Simulation summary

hexagonal calcium copper antimonide (CaCu<sub>6</sub>Sb<sub>4</sub>) [P-6, hexagonal] | r²SCAN | D(E<sub>F</sub>) 0.38 per eV per atom
tetragonal calcium silver aluminum silicide (CaAg<sub>4</sub>Al<sub>8</sub>Si) [P4mm, tetragonal] | r²SCAN | imaginary part of the interband dielectric function at 0.5 eV 93 | imaginary part of the interband dielectric function at 0.75 eV 56 | imaginary part of the interband dielectric function at 1 eV 33 | imaginary part of the interband dielectric function at 1.25 eV 17 | imaginary part of the interband dielectric function at 1.5 eV 12 | imaginary part of the interband dielectric function at 2 eV 15
amorphous Ge15Te50Se35 | r2SCAN+rVV10 (remark: a learned potential made the glass) | constant-volume specific heat (harmonic approximation, 500 K) 0.240 J g⁻¹ K⁻¹ | constant-volume specific heat (harmonic approximation, 600 K) 0.241 J g⁻¹ K⁻¹
kesterite ZnAg<sub>2</sub>SiSe<sub>4</sub>, absolute temperature 300 K | r²SCAN | lattice thermal conductivity (κ<sub>l</sub>) along [100] 0.61 W/(m K) | lattice thermal conductivity along the b axis 0.61 W/(m K) | lattice thermal conductivity along the c axis 0.46 W/(m K)
tetragonal lanthanum magnesium zinc germanide (La<sub>2</sub>MgZn<sub>3</sub>Ge<sub>4</sub>) [P-4m2, tetragonal] | r²SCAN | volume per atom 20.6 Å^3/atom
Cu5O2(AsO4)2 [P-1] | r2SCAN+U | min. optical phonon freq. (Γ point) 77 cm⁻¹
BaRhSi2 [Cmcm] | r²SCAN | formation energy from the elements -0.72 eV/atom
triclinic Ti<sub>3</sub>FeBaNa<sub>2</sub>KSi<sub>4</sub>O<sub>18</sub> [P1, triclinic] | r2SCAN+U | modulus of rigidity (G) 50 GPa | E 127 GPa
rhombohedral barium bismuth oxide, Na<sub>Bi</sub> center (site 2 of 2), 1/8 substitution | BEEF-vdW (remark: doubtful: the cell's symmetry or starting geometry may have kept it from a lower structure) | theoretical electronic gap between occupied and empty levels 0.000 eV
hafnium zirconium titanium selenide (HfZrTi<sub>2</sub>Se<sub>8</sub>), Br<sub>Se</sub> center (next to 2 Ti and 1 Zr) in a sheet, 1/32 substitution | HSE06 (remark: doubtful: a missing or small moment may come from starting with too little spin, or none) | theoretical max. energy gap near E<sub>F</sub> 0.768 eV | theoretical electronic gap between occupied and empty levels 0.000 eV
LaY2Co2 [C2/c] | r²SCAN | mean atoms-in-molecules (AIM) charge on La 0.63 e | mean atoms-in-molecules (AIM) charge on Y 1.37 e | mean atoms-in-molecules (AIM) charge on Co -1.69 e
monoclinic intermetallic Hf<sub>2</sub>CoRhBi<sub>2</sub> [Pm, monoclinic] | HSE06 | theoretical bandgap energy 0.95 eV
PbMgSn3Se2Te3 [Amm2], +1% biaxial strain in the (001) plane | r²SCAN | length of lattice vector a 6.270 Å | lattice parameter b 6.272 Å | cell parameter along the c axis 31.05 Å | calculated density 6.138 g/cm³ | mean nearest-neighbour distance 2.931 Å | minimum first-shell distance around Sn 2.801 Å
Cu2ZnSiTeSe3 [Cm], at 300 K | r²SCAN | lattice contribution to the thermal conductivity along a within one grain of size 100 nm 2.6 W/(m K) | intragranular κ<sub>lat</sub> along the b axis (grain size 100 nm) 2.5 W/(m K) | lattice contribution to the thermal conductivity along c within one grain of size 100 nm 2.2 W/(m K)
rhombohedral barium magnesium platinum oxide (Ba<sub>3</sub>MgPtO<sub>6</sub>) [R-3c, rhombohedral], (10-11) slab, top layer O, then BaMg, from the bulk band edges | HSE06 | conduction band minimum below the vacuum level 0.10 eV
K2AlO2F [P-3m1] | PET-OMat-S (machine-learned potential) | lowest optical phonon frequency at Γ (imaginary shown as negative) 110.7 cm⁻¹
Ca3Pb5Br16 [Cm] | r2SCAN+rVV10 | mean atoms-in-molecules (AIM) charge on Ca 1.56 e | mean atoms-in-molecules (AIM) charge on Pb 1.20 e | mean atoms-in-molecules (AIM) charge on Br -0.67 e
cubic Rb4Pa3US12 (rubidium protactinium uranium sulfide) [Im-3m] | r2SCAN+rVV10 | effective mass of electrons 7.30 m_e
orthorhombic yttrium scandium oxide (YSc<sub>2</sub>O<sub>4</sub>) [Cmmm, orthorhombic] | r2SCAN+rVV10 | compression modulus 129 GPa
pyrochlore Pt<sub>2</sub>Y<sub>2</sub>O<sub>7</sub>, mobile electrons | r2SCAN with spin–orbit coupling | Seebeck coefficient S at room temperature and doping concentration 1e+18 cm⁻³ -568 uV/K | Seebeck coefficient S at room temperature and doping concentration 1e+19 cm⁻³ -371 uV/K | Seebeck coefficient S at room temperature and doping concentration 1e+20 cm⁻³ -184 uV/K | Seebeck coefficient S at room temperature and doping concentration 1e+21 cm⁻³ -53 uV/K
PtPd2 [Cmcm] | r²SCAN | density of states within about 0.2 eV of the Fermi energy 1.837 states/eV per atom
amorphous Ge<sub>19</sub>Se<sub>72</sub>S<sub>9</sub> | r2SCAN+rVV10 (remark: a learned potential made the glass; this method failed its lab check; its conductivities tend to be low) | 100 K thermal conductivity by the Allen-Feldman (AF) method 0.122 W/(m K) | 150 K thermal conductivity by the Allen-Feldman (AF) method 0.129 W/(m K) | 200 K thermal conductivity by the Allen-Feldman (AF) method 0.132 W/(m K) | 250 K thermal conductivity by the Allen-Feldman (AF) method 0.134 W/(m K) | 400 K thermal conductivity by the Allen-Feldman (AF) method 0.135 W/(m K) | 500 K thermal conductivity by the Allen-Feldman (AF) method 0.136 W/(m K)
ordered zinc-blende GaInAs<sub>2</sub>, diffusion of interstitial He, net charge 0 | r²SCAN | (0 0 1) in-plane migration barrier 0.48 eV
trigonal BiTeF [P3m1, trigonal], +1.6% [11-20] uniaxial strain, lateral dimensions fixed | rVV10 | lowest optical phonon frequency at Γ (imaginary shown as negative) 67.69 cm⁻¹
triclinic copper tungsten oxide (Cu<sub>2</sub>WO<sub>4</sub>) [P-1, triclinic] | r²SCAN | Fröhlich electron-phonon coupling parameter for holes 3.38 | polaronic binding energy of a hole 143 meV | average ħω_LO 41 meV
amorphous Ca0.7Si0.3O1.3 on 4H-SiC | r2SCAN with hybrid band edges (remark: a learned potential made the glass; this method failed a lab check: barrier for electrons) | conduction-band offset (Ca<sub>0.7</sub>Si<sub>0.3</sub>O<sub>1.3</sub> minus 4H-SiC) 0.688 eV
HP2-silicon(IV) sulfide, Al<sub>Si</sub> center, 4e Wyckoff site, (x, y, z) = (0.37, 0.13, 0.0) | HSE06 (remark: further charges may be stable) | (0/-1) level relative to the valence band maximum 0.65 eV | (0/-1) level's depth below the conduction band minimum 3.21 eV
YScH2Cl4 [P-6m2] | r2SCAN+rVV10 | number of electrons in occupied 4d states per Y atom 1.9 | number of electrons in occupied 3d states per Sc atom 1.6 | number of electrons in occupied 1s states per H atom 1.2 | mean energy of the filled hydrogen 1s states measured from the valence band edge -2.48 eV | number of electrons in occupied 3p states per Cl atom 5.4 | mean energy of the filled chlorine 3p states measured from the valence band edge -2.63 eV
beta-trisilicon tetranitride, (C<sub>N</sub>–Si<sub>N</sub>) defect complex | PBE0 (remark: the host may rearrange around C_N–Si_N(+4); C_N–Si_N(+4) may not be converged) | metastable (+4/+3) level relative to the valence band maximum 0.46 eV
Ca3PbO [P63/mmc], (20-21) surface | r²SCAN (remark: perhaps lowered by a distortion) | surface energy σ 0.88 J m⁻²
monoclinic SiCO<sub>2</sub>Cl [C2/m, monoclinic] | PBEsol | compression modulus 2 GPa
orthorhombic Rb<sub>2</sub>TeS<sub>2</sub> [Cmc2<sub>1</sub>, orthorhombic], biaxially strained by +2% in the (001) plane | r²SCAN | volume per atom 33.9 Å^3/atom